Simulation summary

NaLiCuAs [Ama2]; PBEsol; calculated energy gap: 0.29 eV
V₂O₃F₃ [P1]; HSE06; calculated energy gap: 2.95 eV
NbRh₂Al₃, (110)-cut slab, thickness ≈ 8 Å, indices referred to the ordered cell, Cu substituted for the outermost Al; HSE06; calculated energy gap: 0.00 eV
Sb₃AsS₆ [Pmc2₁]; DD-r²SCANH with spin-orbit coupling; calculated energy gap: 1.42 eV
Y₆CuZn₅ [Cmmm]; r2SCAN; calculated energy gap: 0.00 eV
Ba₂In₂Sb₃ [C2/m]; r²SCAN+rVV10; calculated energy gap: 0.00 eV
Ag3AuTeSe [R3]; HLE16; calculated energy gap: 0.93 eV
CuBSSe [Cc]; r2SCAN; calculated energy gap: 1.65 eV